DFT results

HSE06 gives the gallium–tin complex (GaAs–SnGa) in zinc-blende GaAs (remark: Ga_As–Sn_Ga(-1) can rearrange into a lower defect; shallow levels aren't counted) a lowest stable q of -1 e.